[r2SCAN meta-GGA] AlZnRh4Fe2 (space group P4/mmm): saturation magnetization = 0.99 T, spin polarization at E_F = 51 %
[HSE06 + spin-orbit coupling] CdCu2GeSe2S2 (space group C2): intrinsic Seebeck coefficient along the direction of highest electrical conductivity at 600 K = -533 μV/K, intrinsic Seebeck coefficient along the direction of highest electrical conductivity at 900 K = -380 μV/K, Seebeck coefficient α without doping (second most conductive axis, T = 600 K) = -604 μV/K, Seebeck coefficient α without doping (second most conductive axis, T = 900 K) = -382 μV/K, Seebeck coefficient α without doping (third most conductive axis, T = 600 K) = -741 μV/K, Seebeck coefficient α without doping (third most conductive axis, T = 900 K) = -442 μV/K